Simulation summary

Q: What does r2SCAN meta-GGA give for Ca3PdSn5 (P-62m)?
A: The plasma frequency is 4.25 eV, the rms Fermi velocity is 6.97 ×10⁵ m/s, the resistivity times mean free path is 20.2 ×10⁻¹⁶ Ω m², the lowest plasma frequency is 3.59 eV, the highest plasma frequency is 4.54 eV and the resistivity times mean free path along best axis is 18.4 ×10⁻¹⁶ Ω m².

Q: What does r2SCAN meta-GGA give for tetragonal Ca4In3Al (P4/mmm)?
A: The plasma frequency is 5.76 eV, the rms Fermi velocity is 9.10 ×10⁵ m/s, the resistivity times mean free path is 13.9 ×10⁻¹⁶ Ω m², the lowest plasma frequency is 5.42 eV, the highest plasma frequency is 5.93 eV and the resistivity times mean free path along best axis is 13.1 ×10⁻¹⁶ Ω m².

Task: estimate the r2SCAN meta-GGA result for orthorhombic Hf4CuSi3 (Pmm2).
Answer: plasma frequency 3.71 eV, rms Fermi velocity 4.36 ×10⁵ m/s, resistivity times mean free path 16.2 ×10⁻¹⁶ Ω m², lowest plasma frequency 2.60 eV, highest plasma frequency 4.50 eV and resistivity times mean free path along best axis 11.2 ×10⁻¹⁶ Ω m²

Task: estimate the r2SCAN meta-GGA result for SrMg2ZnIn (I4mm).
Answer: plasma frequency 5.80 eV, rms Fermi velocity 7.36 ×10⁵ m/s, resistivity times mean free path 11.1 ×10⁻¹⁶ Ω m², lowest plasma frequency 5.75 eV, highest plasma frequency 5.90 eV and resistivity times mean free path along best axis 10.8 ×10⁻¹⁶ Ω m²

Task: estimate the r2SCAN meta-GGA result for Sr2Rh3AgSb4 (P-4m2).
Answer: plasma frequency 4.20 eV, rms Fermi velocity 5.59 ×10⁵ m/s, resistivity times mean free path 16.2 ×10⁻¹⁶ Ω m², lowest plasma frequency 3.06 eV, highest plasma frequency 4.66 eV and resistivity times mean free path along best axis 13.1 ×10⁻¹⁶ Ω m²

Q: What does r2SCAN meta-GGA give for cubic MgCuAgAl (F-43m)?
A: The plasma frequency is 7.67 eV, the rms Fermi velocity is 13.1 ×10⁵ m/s and the resistivity times mean free path is 11.1 ×10⁻¹⁶ Ω m².

Task: estimate the r2SCAN meta-GGA result for tetragonal Ta2NbB2 (P4/mbm).
Answer: plasma frequency 4.70 eV, rms Fermi velocity 6.64 ×10⁵ m/s, resistivity times mean free path 15.3 ×10⁻¹⁶ Ω m², lowest plasma frequency 4.32 eV, highest plasma frequency 5.39 eV and resistivity times mean free path along best axis 12.0 ×10⁻¹⁶ Ω m²

Task: estimate the r2SCAN meta-GGA result for Mg6ZnGa (I4/mmm).
Answer: plasma frequency 7.58 eV, rms Fermi velocity 11.0 ×10⁵ m/s, resistivity times mean free path 9.78 ×10⁻¹⁶ Ω m², lowest plasma frequency 7.48 eV, highest plasma frequency 7.78 eV and resistivity times mean free path along best axis 9.19 ×10⁻¹⁶ Ω m²

Q: What does r2SCAN meta-GGA give for tetragonal Ta4CoP (P4/mcc)?
A: The plasma frequency is 2.04 eV, the rms Fermi velocity is 2.34 ×10⁵ m/s, the resistivity times mean free path is 30.9 ×10⁻¹⁶ Ω m², the lowest plasma frequency is 1.91 eV, the highest plasma frequency is 2.27 eV and the resistivity times mean free path along best axis is 27.5 ×10⁻¹⁶ Ω m².

Q: What does r2SCAN meta-GGA give for InGa4 (I4/mmm)?
A: The plasma frequency is 6.99 eV, the rms Fermi velocity is 10.3 ×10⁵ m/s, the resistivity times mean free path is 11.2 ×10⁻¹⁶ Ω m², the lowest plasma frequency is 5.26 eV, the highest plasma frequency is 7.71 eV and the resistivity times mean free path along best axis is 9.54 ×10⁻¹⁶ Ω m².

Task: estimate the r2SCAN meta-GGA result for tetragonal SrPdGeN (P4/nmm).
Answer: plasma frequency 3.39 eV, rms Fermi velocity 5.85 ×10⁵ m/s, resistivity times mean free path 26.0 ×10⁻¹⁶ Ω m², lowest plasma frequency 2.54 eV, highest plasma frequency 3.75 eV and resistivity times mean free path along best axis 22.3 ×10⁻¹⁶ Ω m²

Task: estimate the r2SCAN meta-GGA result for ScZr5Au6 (Cm).
Answer: plasma frequency 2.45 eV, rms Fermi velocity 2.87 ×10⁵ m/s, resistivity times mean free path 25.6 ×10⁻¹⁶ Ω m², lowest plasma frequency 1.82 eV, highest plasma frequency 3.35 eV and resistivity times mean free path along best axis 14.8 ×10⁻¹⁶ Ω m²